Simulation summary

| Formula | Symmetry | Method | Result |
|---|---|---|---|
| TaNb$_{6}$Pd | Pm-3, cubic | BEEF-vdW | unit cell volume (Z = 1) 144.8 Å³ |
| Pb$_{3}$HgBr$_{6}$ | P2$_{1}$/m, monoclinic | r2SCAN+rVV10 | unit cell volume 615.8 Å³; number of formula units Z 2 |
| TaW$_{4}$Mo | P-3m1, trigonal | DFT-PBEsol | unit cell volume (Z = 1) 95.29 Å³ |
| Mn$_{3}$InB | Pm-3m, cubic | DFT-r2SCAN | unit cell volume 71.65 Å³; number of atoms in the cell 5 |
| Al$_{5}$P$_{4}$As | R3m, rhombohedral | DFT (LDA) | unit cell volume (hexagonal axes) 619.0 Å³; number of formula units Z 3 |
| V$_{7}$Co | I4/mmm, tetragonal | MACE-MPA-0 (machine-learned potential) | unit cell volume 207.4 Å³; number of formula units Z 2; volume per atom 12.96 Å³ |
| Mg$_{2}$Sn$_{2}$STe$_{3}$ | Pmmm, orthorhombic | PET-MAD-S 1.6 (machine-learned potential) | unit cell volume 219.7 Å³; number of atoms in the cell 8 |
| V$_{5}$RhGa$_{2}$ | P-4m2, tetragonal | DFT-r2SCAN | unit cell volume (Z = 1) 106.7 Å³ |
| La$_{2}$ScInO$_{6}$ | C2/m, monoclinic | DFT-HSE06 | unit cell volume (Z = 2) 272.9 Å³; volume per atom 13.65 Å³ |
| Rb$_{4}$CuF$_{7}$ | C2/m, monoclinic | DFT-r2SCAN | unit cell volume 468.7 Å³; number of atoms in the cell 24 |
| Ba$_{3}$I$_{5}$Cl | Imm2, orthorhombic | r2SCAN+rVV10 | unit cell volume (Z = 2) 801.4 Å³; volume per atom 44.52 Å³ |
| GaIn$_{2}$BP$_{4}$ | Pm, monoclinic | DFT-PBE | unit cell volume (8 atoms) 167.8 Å³ |
| MgCu$_{2}$GeTeSe$_{3}$ | Cm, monoclinic | DFT-PBEsol | unit cell volume 377.0 Å³; number of atoms in the cell 16 |
| TaNbS$_{4}$ | P2/m, monoclinic | r2SCAN+D3(BJ) | unit cell volume 118.8 Å³; number of formula units Z 1 |
| Ni$_{2}$FeTe$_{3}$ | P2$_{1}$/m, monoclinic | r2SCAN+rVV10 | unit cell volume 254.3 Å³; number of atoms in the cell 12 |
| Cu$_{2}$CdSnTe$_{3}$Se | Cm, monoclinic | r2SCAN+rVV10 | unit cell volume 452.3 Å³; number of atoms in the cell 16 |
| K$_{2}$OsO$_{2}$BrCl$_{3}$ | Fmm2, orthorhombic | DFT-HSE06 | unit cell volume 934.9 Å³; number of atoms in the cell 36 |
| YIrO5 | C2/c | DFT-r2SCAN | unit cell volume (28 atoms) 388.4 Å³ |
| PdAs$_{2}$ | C2/c, monoclinic | LAK | unit cell volume 256.9 Å³; number of formula units Z 4; volume per atom 21.41 Å³ |
| HfRu$_{2}$Be$_{3}$ | P6/mmm, hexagonal | DFT-PBE | unit cell volume 76.80 Å³; number of formula units Z 1 |
| Pt$_{2}$CoNiAl$_{6}$ | Pm, monoclinic | PET-OMat-S (machine-learned potential) | unit cell volume 150.7 Å³; number of atoms in the cell 10 |
| Zn$_{2}$As$_{3}$Br | C2/c, monoclinic | DFT-HSE06 | unit cell volume 552.0 Å³; number of atoms in the cell 24; volume per atom 23.00 Å³ |
| L12 PdAu$_{3}$ | - | DFT-r2SCAN | unit cell volume (Z = 1) 67.51 Å³ |
| WV2Ge2Si4 | C2/m | DFT-PBEsol | unit cell volume (Z = 2) 241.1 Å³; volume per atom 13.39 Å³ |
| LaTeI | Pnma, orthorhombic | r2SCAN+rVV10 | unit cell volume 421.2 Å³; number of atoms in the cell 12 |
| ZrTi3Mn2 | P4/mmm | HISS | unit cell volume (6 atoms) 93.09 Å³ |
| Li$_{8}$CrS$_{6}$ | P6$_{3}$cm, hexagonal | DFT-r2SCAN | unit cell volume (30 atoms) 534.6 Å³ |
| SiO$_{2}$ | C2/c, monoclinic | SevenNet-l3i5 (machine-learned potential) | unit cell volume (24 atoms) 379.6 Å³ |
| Ra3MoO6 | C2/m | DFT-r2SCAN | unit cell volume 360.0 Å³; number of formula units Z 2; volume per atom 18.00 Å³ |
| SrOs$_{2}$O$_{6}$ | Pmma, orthorhombic | DFT-r2SCAN | unit cell volume (18 atoms) 229.7 Å³ |
| 1:2 ordered perovskite Ba$_{3}$CaNb$_{2}$O$_{9}$ | - | r2SCAN+rVV10 | unit cell volume 218.7 Å³; number of formula units Z 1 |
| NbI$_{5}$ | P-1, triclinic | rev-vdW-DF2 | unit cell volume (Z = 2) 453.8 Å³ |